Simulation summary

When Ta2V2WMn (P4mm, No. 99) is calculated with PBEsol, the softest optical mode frequency at q = 0 (negative if unstable) is 63.79 1/cm. When Ti2Mo3WC3 (P3m1, No. 156) is calculated with PBEsol, the softest optical mode frequency at q = 0 (negative if unstable) is 62.40 1/cm, the phonon-limited in-plane resistivity ρab at 300 K is 21.86 μΩ-cm, the phonon-limited resistivity along the c axis at 300 K is 26.14 μΩ-cm, the dimensionless electron–phonon coupling λel-ph is 0.345 and the electronic mean free path ℓ at 300 K is 6.401 nm. When Li2CaMgBr4Cl2 (P1, No. 1) (uniaxial strain ∥ [010]: +1%) is calculated with r2SCAN, the softest optical mode frequency at q = 0 (negative if unstable) is 59.54 1/cm, the mean electronic dielectric constant ε∞ is 3.034 and the n∞ (orientational average) is 1.742. When MgAl2SnO6 (R3, No. 146) ((0001) biaxial strain, ε = +1%) is calculated with PBEsol, the softest optical mode frequency at q = 0 (negative if unstable) is 212.5 1/cm, the mean electronic dielectric constant ε∞ is 3.756, the n∞ (orientational average) is 1.938 and the ne − no is -0.051. When Mg6SSe2Te3 (Pm, No. 6) (+2.4% (100) biaxial strain, out-of-plane dimension fixed) is calculated with r2SCAN, the softest optical mode frequency at q = 0 (negative if unstable) is 44.34 1/cm, the mean electronic dielectric constant ε∞ is 4.609 and the n∞ (orientational average) is 2.147. We ran r2SCAN on ordered ZnS0.25Se0.75 (I-42m, No. 121) (uniaxial strain ∥ [001]: +1%) and found that its softest optical mode frequency at q = 0 (negative if unstable) is 75.70 1/cm, its mean electronic dielectric constant ε∞ is 6.162, its n∞ (orientational average) is 2.482 and its ne − no is 0.011. When Ga2AlNP2 (I-4m2, No. 119) is calculated with PBEsol, the softest optical mode frequency at q = 0 (negative if unstable) is 107.1 1/cm. When Co4PtAl5 (P4/mmm, No. 123) (+3.38% shear, axes [110] and [001]) is calculated with r2SCAN, the softest optical mode frequency at q = 0 (negative if unstable) is 55.85 1/cm. When KBr2 (C2/m, No. 12) is calculated with PBEsol, the softest optical mode frequency at q = 0 (negative if unstable) is 28.49 1/cm. When Hf2Si (I4/mcm, No. 140) is calculated with r2SCAN, the softest optical mode frequency at q = 0 (negative if unstable) is 110.2 1/cm. When HfTaGaC (P-3m1, No. 164) ((11-20) biaxial strain, ε = -1%) is calculated with PET-MAD-S 1.6 (machine-learned potential), the softest optical mode frequency at q = 0 (negative if unstable) is 60.88 1/cm. We ran PET-OMAD-S (machine-learned potential) on Cd7STe6 (R-3m) and found that its softest optical mode frequency at q = 0 (negative if unstable) is -44.22 1/cm. We ran GFN1-xTB (tight binding) on wurtzite InP (P63mc, No. 186) (uniaxial strain ∥ [11-20]: -1.6%) and found that its softest optical mode frequency at q = 0 (negative if unstable) is 45.28 1/cm. When ordered Hf0.5Ti0.5O2 (I41md, No. 109) is calculated with r2SCAN, the softest optical mode frequency at q = 0 (negative if unstable) is 56.94 1/cm. We ran HSE06 on Y2W (I4/mmm, No. 139) (under 4 GPa pressure) and found that its softest optical mode frequency at q = 0 (negative if unstable) is 109.5 1/cm. We ran HSE06 on RhPt5 (Cmmm, No. 65) ((010) biaxial strain, ε = +3%) and found that its softest optical mode frequency at q = 0 (negative if unstable) is 102.3 1/cm. When Nb2Ti3Mn (R-3m, No. 166) is calculated with r2SCAN, the softest optical mode frequency at q = 0 (negative if unstable) is 113.8 1/cm. When Ga4NP2As (I-42m) (+3.6% shear strain between [110] and [001]) is calculated with PET-OMAD-S+D3(BJ) (machine-learned potential), the softest optical mode frequency at q = 0 (negative if unstable) is 91.98 1/cm. We ran r2SCAN on ordered ZnS0.5Te0.5 (P3m1, No. 156) (uniaxially strained by +3% along [11-20], zero transverse strain) and found that its softest optical mode frequency at q = 0 (negative if unstable) is 37.54 1/cm. We ran r²SCAN+D3(BJ) on gamma-Si3N4 (Fd-3m, No. 227) and found that its softest optical mode frequency at q = 0 (negative if unstable) is 322.3 1/cm, its mean electronic dielectric constant ε∞ is 4.879, its n∞ (orientational average) is 2.209 and its ne − no is 0.000. As measured, Si3N4 (amorphous) has an electronic permittivity of 4.2 and a refractive index of 2 (at 1060 nm, 298 K). When In3Al3P5As (Cm, No. 8) (at the lattice parameters of In3Al3P5Sb) is calculated with HSE06, the softest optical mode frequency at q = 0 (negative if unstable) is 63.10 1/cm. We ran PET-MAD-S 1.6 (machine-learned potential) on CaTiPt2Sn (I-4m2, No. 119) (at the lattice parameters of CaTiPt2Al) and found that its softest optical mode frequency at q = 0 (negative if unstable) is 91.83 1/cm. We ran EAM (force field) on Pt7Au (Fm-3m, No. 225) and found that its softest optical mode frequency at q = 0 (negative if unstable) is 61.47 1/cm. We ran HSE06 on RaSrSe2 (R-3m, No. 166) and found that its softest optical mode frequency at q = 0 (negative if unstable) is 70.13 1/cm.